{"formula": "orthorhombic Ni2Pd3Au", "sg": "#38", "xc": "r²SCAN", "volume [Å³ per atom]": 14.1}
{"formula": "orthorhombic In2AlN3", "sg": "#36", "xc": "r2SCANh", "volume [Å³ per atom]": 13.5}
{"formula": "trigonal BiCdInBr6", "sg": "#163", "xc": "r2SCAN+rVV10", "volume [Å³ per atom]": 34.9}
{"formula": "tetragonal Ni2RhPt", "sg": "#119", "xc": "r²SCAN", "volume [Å³ per atom]": 12.8}